Simulation summary

MACE-MPA-0 (machine-learned potential) run on HfAl2Mn3 in P4/mmm, +1.8% shear strain between [100] and [001] finished: min. optical phonon freq. at Γ (imag. as negative) = 107.2 cm^-1
r²SCAN+rVV10 run on TlReCl4 in P-1 finished: mean net atomic charge of Tl from Bader analysis = 0.76 e, mean net atomic charge of Re from Bader analysis = 1.38 e, mean net atomic charge of Cl from Bader analysis = -0.53 e
r²SCAN+rVV10 run on BiOI monolayer contacted by Mg(0001) finished: rigid work of separation = 0.252 J/m2, vertical separation dz at the interface = 3.52 Å, contact work function = 3.90 eV, vacuum level shift on adding the 2D layer = 0.308 eV
r²SCAN+rVV10 run on Fr(NH3)2NH2 in C222_1 finished: electron effective mass along b = 0.38 mₑ, electron mass parallel to the a-axis = 0.39 mₑ, c-axis electron effective mass = 0.47 mₑ
DFT-r2SCAN run on PrHo3S6 in P2_1/m, at 600 K finished: 3rd-order/2nd-order force ratio in percent for thermal displacements with classical statistics = 24, percentage contribution of four-phonon processes to the scattering of heat-carrying phonons = 8, tunnelling contribution as a percentage of thermal conductivity = 14
DFT-r2SCAN run on LiGeBO4 in I-4, self-trapped hole finished: trapping energy E_trap = 1.03 eV, level energy relative to the VBM (E − E_VBM) = 2.49 eV, lattice distortion energy = 1.46 eV
DFT-HSE06 run on Rh2NiCu4 in I4/mmm (remark: doubtful: the cell isn't fully relaxed) finished: computed bandgap energy = 0.0 eV
r²SCAN+rVV10 run on Cs4HCl2F in P2/m finished: enthalpy of formation = -1.9 eV atom⁻¹
DFT-r2SCAN run on Fe3PdP2 in Pmc2_1 finished: bulk modulus = 181 GPa
DFT-r2SCAN run on Sc6Fe2Au in Immm finished: N(EF) including spin-orbit coupling = 0.76 per eV per atom
DFT-r2SCAN run on MgCo6Ga6 in Immm finished: D(EF) = 0.43 per eV per atom
HSE06 with spin–orbit coupling run on Ba3AlP3 in Cmce, electrons in the conduction band finished: (S²σ/τ)_max at T = 300 K = 3.7 ×10¹⁰ W/(m K² s), (S²σ/τ)_max at T = 600 K = 9.6 ×10¹⁰ W/(m K² s), (S²σ/τ)_max at T = 900 K = 16 ×10¹⁰ W/(m K² s)
DD-PBE0 run on Cd5HgS2Se4 in P3, substitutional Au impurity at the Cd site (next to 1 S and 3 Se), 1 in 15 finished: total magnetic moment per cell = 1 Bohr magnetons, maximum site-projected spin moment = 0.190 Bohr magnetons
DFT-r2SCAN run on CoNi2Ir8 in C2/m finished: D(EF) = 0.94 per eV per atom
DFT-r2SCAN run on Sr4PtCu3 in Pmm2 (remark: metallic, and in good metals electrons carry most of the heat) finished: bulk modulus divided by modulus of rigidity = 1.79, speed of sound (longitudinal) = 3.28 km/s, shear sound velocity = 1.86 km/s, vm = 2.06 km/s, ΘD = 203 K, glass limit of κ_lat = 0.42 W/(m K)
r²SCAN+rVV10 run on YBiTe3 in R3m, at 600 K finished: median heat-carrier speed in the most thermally conductive direction = 1.1 km/s, median τ of heat-carrying phonons along the κ_max direction = 10 ps
DFT-HSE06 run on Tl2PaWO6 in Fm-3m finished: computed bandgap Eg for a single spin orientation = 2.79 eV
DFT-r2SCAN run on Re3B in R-3c, (01-12) facet finished: surface formation energy = 2.4 J/m2
r²SCAN+rVV10 run on Ba2SrSnO in Imma finished: shear modulus = 29.7 GPa, Young's modulus = 72.9 GPa, ν = 0.23, volumetric mass density = 5.41 g/cm³, K = 44.3 GPa, universal elastic anisotropy index = 0.25
DFT-r2SCAN run on Ag2P2O7 in C2/m finished: bulk modulus = 86 GPa
r²SCAN with HSE06 band edges run on beta-cadmium diphosphide in P4_32_12, substitutional Ge impurity at the P site, site 8b at 0.19 0.71 0.43 finished: unpaired electron number in the q = +1 state = 0.00, unpaired electron number in the q = 0 state = 1, unpaired electron number in the q = -1 state = 0.00
r²SCAN, against HSE06's band edges run on 3R beta-copper(I) thiocyanate, interstitial As atom finished: donor ionisation energy (EC − ED) = 3.32 eV, acceptor level position above Ev = 1.04 eV, deepest defect level measured from the nearest band edge = 1.04 eV
r²SCAN+rVV10 and HSE06 run on Rb2NbCl6 in I4/mmm (remark: has imaginary modes) finished: optical permittivity ε_opt = 3.03, refractive index (RI) = 1.74, Δn = 0.022, electronic zero-frequency reflectivity R(0) = 0.073, electronic polarizability = 23.8 Å³ per formula unit, highest polar longitudinal optical phonon frequency = 381 cm^-1
DFT-HSE06 run on amorphous Hf2Si2O5N2, Br on O's site, mean over sites (remark: this method failed its lab check in oxides; a learned potential made the glass; the carrier often lies away from the defect) finished: donor level (0/+) above Ev = 3.22 eV, donor level (0/+) below Ec = 1.17 eV, acceptor level (-/0) above Ev = 3.29 eV, acceptor level (-/0) below Ec = 1.10 eV, transition level (-/+) above Ev = 3.25 eV, transition level (-/+) below Ec = 1.13 eV
DFT-r2SCAN run on EuAgP in P6_3/mmc finished: saturation magnetisation μ_0M_s = 1.23 T, spin polarisation P(EF) = 100 %
DFT-r2SCAN run on La4CuAg in P4/mmm finished: saturation magnetisation μ_0M_s = 0.16 T, spin polarisation P(EF) = -13 %
r²SCAN+rVV10 run on CaAl2Si2-type BaCd2As2 in P-3m1 finished: r.m.s. amplitude of thermal vibration of Ba along the c-axis at T = 298 K = 0.100 Å, u_rms of Ba perpendicular to c at 298 K = 0.097 Å, r.m.s. amplitude of thermal vibration of Cd along the c-axis at T = 298 K = 0.109 Å, u_rms of Cd perpendicular to c at 298 K = 0.110 Å, r.m.s. amplitude of thermal vibration of As along the c-axis at T = 298 K = 0.097 Å, u_rms of As perpendicular to c at 298 K = 0.094 Å
DFT-r2SCAN run on La2Pd3 in Immm finished: min. optical phonon freq. at Γ (imag. as negative) = 52.47 cm^-1
DFT-PBEsol run on Fe2Co2PtNi in P6mm, 1 + 1 superlattice finished: volumetric mass density = 11.57 g/cm³, ⟨dNN⟩ = 2.366 Å, cell length a = 4.024 Å, lattice constant c = 4.948 Å, mean separation ⟨d⟩ between cobalt and its 11 closest neighbors = 2.516 Å, mean separation ⟨d⟩ between iron and its 11 closest neighbors = 2.522 Å
DFT-r2SCAN run on Er3Co2Ge4 in C2/m, (20-3) surface finished: surface formation energy = 1.2 J/m2
DFT-r2SCAN run on Ge2MgSSe2 in P-3m1 finished: hole effective mass mh* harmonically averaged over directions = 0.183 mₑ, G_VRH = 42.40 GPa, aggregate Young's modulus Y (VRH) = 104.8 GPa, elastic constant C11 = 121.9 GPa, elastic constant C12 = 36.18 GPa
DFT-r2SCAN run on La4Pt2Ga5 in P2/m finished: D(EF) = 0.67 per eV per atom